Measurements on CsF (Fm-3m) find a formation enthalpy of -530.8 kJ/mol (B1, 298 K). rocksalt cesium fluoride (Fm-3m, #225) was studied in HSE06 hybrid DFT, where its enthalpy of formation equals -2.70 eV/atom. In experiments on SrSeO4 (P21/c), the formation enthalpy is -1143 kJ/mol (298 K). strontium selenate (P21/c, #14) was studied in HSE06+D3, where its enthalpy of formation equals -1.83 eV/atom. Pb2Be2P3Sb (C2, #5) was studied in optB88-vdW (remark: doubtful: it includes the strain energy of another functional's geometry), where its enthalpy of formation equals 0.00 eV/atom. Within r2SCAN meta-GGA, Sn4MgS5 (I4/m, #87) is found to have an enthalpy of formation of -0.63 eV/atom. Zr5BC4 (I4/m, #87) was studied in r2SCAN meta-GGA, where its enthalpy of formation equals -0.89 eV/atom. TaTiSi (I4/mmm, #139) was studied in DFT (PBEsol), where its enthalpy of formation equals -0.57 eV/atom. Within HSE06 hybrid DFT, La2NiPtSi2 (Pc) is found to have an enthalpy of formation of -1.01 eV/atom. Within r²SCAN+rVV10, Ga6PAs2Sb3 (P1, #1) (remark: doubtful: it includes the strain energy of another functional's geometry) is found to have an enthalpy of formation of -0.28 eV/atom. Within PBE0, manganese tetraboride (P21/c, #14) is found to have an enthalpy of formation of -0.02 eV/atom. Al2Se5 (C2/m, #12) was studied in r²SCAN+D3(BJ), where its enthalpy of formation equals -0.67 eV/atom. A random alloy of In0.733Y0.267Te (Fm-3m) was studied in r²SCAN+rVV10, where its enthalpy of formation equals -0.75 eV/atom. Within r2SCAN meta-GGA, Ba2Mg3AlSn4 (P-4m2) is found to have an enthalpy of formation of -0.50 eV/atom. BeHg5Se2Te4 (P3m1, #156) was studied in vdW-DF-cx (remark: doubtful: it includes the strain energy of another functional's geometry), where its enthalpy of formation equals -0.09 eV/atom. AlCu2Cl6 (Ibam, #72) was studied in r²SCAN+rVV10, where its enthalpy of formation equals -1.19 eV/atom. Mn2Pd4InSb (P4/mmm) was studied in r2SCAN meta-GGA, where its enthalpy of formation equals -0.51 eV/atom. Ga36Se35S (P3m1, #156) was studied in HSE06+D3, where its enthalpy of formation equals -0.67 eV/atom.